Formula; Space group; Functional; Imaginary part of the interband dielectric function at 3 eV; Imaginary part of the interband dielectric function at 5 eV
Zr3AlB4; Pmmm; r2SCAN meta-GGA; 15; 10